DFT results

Crystal	Symmetry	Case	Theory	Result
CeOBr2	#194	-	HSE06	computed smallest direct band-gap energy Eg,dir 2.05 eV; computed band gap including spin-orbit coupling 1.68 eV; computed SOC-corrected minimum direct gap 1.80 eV
junction between In0.375Al0.0625Ga0.5625P and GaAs0.9375P0.0625, (001) orientation, at the in-plane lattice constant of GaAs0.9375P0.0625	-	-	HSE06 + spin-orbit coupling	CBO (GaAs0.9375P0.0625 − In0.375Al0.0625Ga0.5625P) -0.251 eV; VBO (In0.375Al0.0625Ga0.5625P − GaAs0.9375P0.0625) -0.441 eV; computed band gap of In0.375Al0.0625Ga0.5625P 2.08 eV; computed band gap of GaAs0.9375P0.0625 1.38 eV
PdSb2O6	#162	-	r2SCAN	O 2p orbital occupancy per atom 5.0; band center ε_2p − E_VBM of occupied O states -3.27 eV
Sn3Br4I2	#164	(0001) in-plane biaxial strain of +2%	rev-vdW-DF2	CBM effective mass 0.54 m0
BaCa(O2)2	#14	-	HSE06	computed band gap 3.89 eV
Cs4CaI6	#167	-	r²SCAN+rVV10	net spin moment 0.00 μB/atom
Ca2NiIr3As4	#115	-	r2SCAN	ε″ (interband, 3 eV) 7.8; ε″ (interband, 5 eV) 6.8
GeSiS4	#82	sulfur-on-silicon antisite defect	r²SCAN with HSE06 band edges	number of unpaired electrons per defect of charge +2 0.00; number of unpaired electrons per defect of charge +1 1; number of unpaired electrons per defect of charge 0 0.00; number of unpaired electrons per defect of charge -1 1; number of unpaired electrons per defect of charge -2 0.00
Mo2VN3	#38	-	HSE06	ΔHf -0.61 eV atom⁻¹
YSc2Ga	#63	-	r2SCAN	distance between the nearest scandium and gallium atoms 2.87 Å; distance between the nearest yttrium and gallium atoms 3.01 Å
FeCo5Ga4	#123	-	r2SCAN	stiffness coefficient c11 260 GPa; stiffness coefficient c12 152 GPa; stiffness coefficient c13 139 GPa; stiffness coefficient c33 295 GPa; stiffness coefficient c44 122 GPa; stiffness coefficient c66 138 GPa
NpNi2Si2	#139	(110) in-plane biaxial strain of +1.5%	PBEsol	net spin moment 0.00 μB/atom
SrPtAl3	#107	-	r2SCAN	atomic volume 20.8 Å^3/atom
LaRuCoAs2	#119	-	HSE06	density of states within about 0.2 eV of the Fermi energy 0.272 states/eV per atom; Voigt–Reuss–Hill shear modulus 64.63 GPa; E_Hill 164.4 GPa; elastic tensor component C11 250.8 GPa; elastic tensor component C12 78.45 GPa; elastic tensor component C13 85.49 GPa
Al4SiC2	#166	-	r2SCAN	atomic volume 13.2 Å^3/atom
Zr6FeP2	#189	-	r2SCAN	net spin moment 0.00 μB/atom